r2SCAN shifted to the HSE06 gap+SOC run on PbC₄NH₅S₂ (P1̄) finished: principal refractive index at 589 nm (39° from b) = 2.15, refractive index n at 18° from [100] (λ = 589 nm) = 2.42, refractive index (589 nm, 38° from c) = 2.55
r2SCAN shifted to the HSE06 gap run on strontium lanthanum neptunium oxide Sr₂LaNpO₆ (P2₁/c) finished: refractive index (589 nm, 58° from c) = 1.95, refractive index at 589 nm for light polarized along b = 1.97, refractive index n at 23° from [100] (λ = 589 nm) = 1.98
r2SCAN+rVV10 shifted to the HSE06 gap run on Np(HF₂)F₄ (C2/m) finished: refractive index n at 30° from [100] (λ = 589 nm) = 1.52, refractive index at 589 nm for light polarized along b = 1.62, refractive index (589 nm, 23° from c) = 1.64
r2SCAN shifted to the HSE06 gap run on lanthanum silver bismuth sulfide LaAg₂BiS₄ (P2/m) finished: refractive index n at 5° from [100] (λ = 589 nm) = 3.43, refractive index at 589 nm nearly normal to the ab plane = 3.66, refractive index at 589 nm for light polarized along b = 3.78
r2SCAN shifted to the HSE06 gap run on barium yttrium vanadium oxide Ba₂YV₃O₁₁ (P2₁/c) finished: refractive index at 589 nm for light polarized along b = 1.97, refractive index (589 nm, 22° from c) = 2.02, refractive index n at 36° from [100] (λ = 589 nm) = 2.04
r2SCAN+rVV10 shifted to the HSE06 gap run on Cs₂PuI₂Cl₄ (I4/mmm) finished: index of refraction at 589 nm for light polarized perpendicular to the c-axis = 1.90, n (E ∥ c, λ = 589 nm) = 2.08
r2SCAN+rVV10 shifted to the HSE06 gap run on TiVAt₆ (P3̄1m) finished: index of refraction at 589 nm for light polarized perpendicular to the c-axis = 2.76, n (E ∥ c, λ = 589 nm) = 2.28
r2SCAN+rVV10 shifted to the HSE06 gap run on BaY2S4 (Cmcm) finished: refractive index n_a at 589 nm = 2.49, refractive index at 589 nm for light polarized along b = 2.46, n (E ∥ c, λ = 589 nm) = 2.46
r2SCAN+rVV10 shifted to the HSE06 gap run on Rb2AsP2 (Fmmm) finished: refractive index n_a at 589 nm = 2.51, refractive index at 589 nm for light polarized along b = 1.98, n (E ∥ c, λ = 589 nm) = 5.27
r2SCAN shifted to the HSE06 gap run on Ag2CuAsS4 (I-4) finished: index of refraction at 589 nm for light polarized perpendicular to the c-axis = 3.72, n (E ∥ c, λ = 589 nm) = 3.84
r2SCAN shifted to the HSE06 gap+SOC run on cesium lead yttrium iodide CsPbYI₆ (P312) finished: index of refraction at 589 nm for light polarized perpendicular to the c-axis = 2.19, n (E ∥ c, λ = 589 nm) = 2.11
r2SCAN+rVV10 shifted to the HSE06 gap run on HgIn2SnBr4 (C2/m) finished: refractive index (589 nm, 29° from c) = 2.80, refractive index n at 52° from [100] (λ = 589 nm) = 3.29, refractive index at 589 nm for light polarized along b = 3.66
r2SCAN+rVV10 shifted to the HSE06 gap run on lead indium uranium sulfide Pb₂InUS₆ (R3) finished: index of refraction at 589 nm for light polarized perpendicular to the c-axis = 3.24, n (E ∥ c, λ = 589 nm) = 3.09
r2SCAN+rVV10 shifted to the HSE06 gap run on C8H6ClN3O (P-1) finished: principal refractive index at 589 nm (14° from b) = 1.52, refractive index n at 28° from [100] (λ = 589 nm) = 1.92, refractive index (589 nm, 31° from c) = 2.12
r2SCAN shifted to the HSE06 gap run on beryllium aluminum boride BeAl₂B₂₈ (P1) finished: principal refractive index at 589 nm (47° from b) = 3.15, refractive index (589 nm, 33° from c) = 3.16, refractive index n at 35° from [100] (λ = 589 nm) = 3.25
r2SCAN shifted to the HSE06 gap+SOC run on K2PbCl2F2 (I4/mmm) finished: index of refraction at 589 nm for light polarized perpendicular to the c-axis = 1.70, n (E ∥ c, λ = 589 nm) = 1.82
r2SCAN shifted to the HSE06 gap run on AgMoO₃F (P2₁/m) finished: refractive index (589 nm, 12° from c) = 2.18, refractive index at 589 nm for light polarized along b = 2.37, refractive index n at 16° from [100] (λ = 589 nm) = 2.61
r2SCAN shifted to the HSE06 gap run on thorium americium oxide Th₂AmO₆ (P3̄m1) finished: index of refraction at 589 nm for light polarized perpendicular to the c-axis = 2.17, n (E ∥ c, λ = 589 nm) = 2.21
r2SCAN shifted to the HSE06 gap run on RaNp(PO₄)₂ (C2/c) finished: n (λ = 589 nm, E nearly ⊥ bc) = 1.77, refractive index (589 nm, 6° from c) = 1.80, refractive index at 589 nm for light polarized along b = 1.81
r2SCAN shifted to the HSE06 gap run on sodium beryllium sulfide Na₆BeS₄ (P6₃mc) finished: index of refraction at 589 nm for light polarized perpendicular to the c-axis = 1.99, n (E ∥ c, λ = 589 nm) = 1.97
r2SCAN+rVV10 shifted to the HSE06 gap run on lithium silver cerium chloride LiAg₂CeCl₈ (P2/m) finished: refractive index n at 35° from [100] (λ = 589 nm) = 1.49, refractive index at 589 nm for light polarized along b = 1.64, refractive index (589 nm, 31° from c) = 2.08
r2SCAN+rVV10 shifted to the HSE06 gap run on calcium plutonium bromide CaPu₂Br₆ (C2/m) finished: refractive index at 589 nm for light polarized along b = 1.36, n (E ∥ c, λ = 589 nm) = 1.91, refractive index n_a at 589 nm = 1.99
r2SCAN+rVV10 shifted to the HSE06 gap run on Fr₅HCl₄ (Immm) finished: refractive index n_a at 589 nm = 1.67, refractive index at 589 nm for light polarized along b = 1.68, n (E ∥ c, λ = 589 nm) = 1.67
r2SCAN+rVV10 shifted to the HSE06 gap run on thallium manganese neptunium selenide Tl₂MnNp₂Se₆ (C2/m) finished: principal refractive index at 589 nm (45° from b) = 2.95, refractive index (589 nm, 28° from c) = 3.09, refractive index at 589 nm in another direction 45° from the b axis = 3.23
r2SCAN+rVV10 shifted to the HSE06 gap run on silver tantalum fluoride Ag₃TaF₈ (C222) finished: refractive index n_a at 589 nm = 1.64, refractive index at 589 nm for light polarized along b = 1.65, n (E ∥ c, λ = 589 nm) = 1.68
r2SCAN shifted to the HSE06 gap run on barium strontium copper oxide BaSrCuO₃ (Imm2) finished: refractive index n_a at 589 nm = 1.92, refractive index at 589 nm for light polarized along b = 2.99, n (E ∥ c, λ = 589 nm) = 2.08
r2SCAN+rVV10 shifted to the HSE06 gap run on C₆H₃CsN₂O₆ (P1̄) finished: n (λ = 589 nm, E nearly ⊥ bc) = 1.54, principal refractive index at 589 nm (26° from b) = 2.08, refractive index (589 nm, 28° from c) = 2.98
r2SCAN shifted to the HSE06 gap run on palladium iridium vanadium oxide PdIrVO₆ (P3̄1c) finished: index of refraction at 589 nm for light polarized perpendicular to the c-axis = 2.45, n (E ∥ c, λ = 589 nm) = 2.42
r2SCAN+rVV10 shifted to the HSE06 gap run on rubidium cadmium phosphide RbCd₄P₃ (R3̄m) finished: index of refraction at 589 nm for light polarized perpendicular to the c-axis = 4.06, n (E ∥ c, λ = 589 nm) = 4.11
r2SCAN+rVV10 shifted to the HSE06 gap run on Rb₂(O₂)Br₂ (P3̄m1) finished: index of refraction at 589 nm for light polarized perpendicular to the c-axis = 1.59, n (E ∥ c, λ = 589 nm) = 1.62
r2SCAN shifted to the HSE06 gap run on VSbO₅ (C2/c) finished: refractive index (589 nm, 27° from c) = 1.97, refractive index n at 51° from [100] (λ = 589 nm) = 2.04, refractive index at 589 nm for light polarized along b = 2.07
r2SCAN shifted to the HSE06 gap run on RbLu₂CuSe₃S (Cmcm) finished: refractive index n_a at 589 nm = 2.72, refractive index at 589 nm for light polarized along b = 2.60, n (E ∥ c, λ = 589 nm) = 2.69